{"formula": "HKMg₂Te₂", "sg": "#123", "xc": "r²SCAN+rVV10", "total magnetic moment [μB/formula unit]": 0.00}
{"formula": "Cl₉Cs₃GeMn₂", "sg": "#160", "xc": "r²SCAN+rVV10", "total spin moment per formula unit [μB]": 0.00}
{"formula": "Ba₂InLiS₄", "sg": "#82", "xc": "r²SCAN+rVV10", "total magnetic moment per formula unit [Bohr magnetons]": 0.00}
{"formula": "La₂W₃O₁₂ (lanthanum(III) tungstate)", "sg": "#113", "xc": "hybrid DFT (HSE06)", "total magnetic moment [μB per formula unit]": 0.00}
{"formula": "CCuNb₂S₂", "sg": "#156", "xc": "DFT (r2SCAN)", "magnetic moment [μB per formula unit]": 0.00}
{"formula": "Dy₂O₄Sr", "sg": "#62", "xc": "DFT (r2SCAN)", "remark": "4f moments left out", "net moment [μB/formula unit]": 0.00}
{"formula": "Co₃Nb", "sg": "#139", "xc": "PBEsol+SOC", "remark": "another spin order may be lower", "magnetic moment [μB per formula unit]": 1.89}
{"formula": "CoGaTh", "sg": "#129", "xc": "DFT (r2SCAN)", "magnetic moment per formula unit [μB]": 0.00}
{"formula": "AuCoMg", "sg": "#38", "xc": "DFT (PBEsol)", "remark": "another spin order may be lower", "magnetic moment [μB per formula unit]": 1.47}
{"formula": "CoGa₂Sr", "sg": "#63", "xc": "DFT (r2SCAN)", "magnetic moment per formula unit [μB]": 0.00}
{"formula": "AlB2-type zirconium diboride", "xc": "r²SCAN+rVV10", "magnetic moment per formula unit [μB]": 0.00}
{"formula": "BaO₆RuSrTi", "sg": "#216", "xc": "HSEsol", "remark": "another spin order may be lower", "magnetic moment [μB per formula unit]": 2.0}
{"formula": "As₄BaRh₆", "sg": "#139", "xc": "DFT (r2SCAN)", "magnetic moment per formula unit [μB]": 0.00}
{"formula": "HfFe9Ge4Si2Bi", "sg": "R3m", "xc": "DFT (r2SCAN)", "net moment [μB/formula unit]": 7.96}
{"formula": "Ag16Cd7MnSi8O32", "sg": "P1", "xc": "DFT (r2SCAN)", "remark": "the magnetic order is undecided", "magnetic moment [μB per formula unit]": 4.97}
{"formula": "InLaS₄Si", "sg": "#33", "xc": "DFT (r2SCAN)", "total magnetic moment per formula unit [μB]": 0.00}